Simulation summary

Mo24Se31 in R3, (10-14) face
functional: r²SCAN
Ead (intact NH3, r2SCAN): -1.39 eV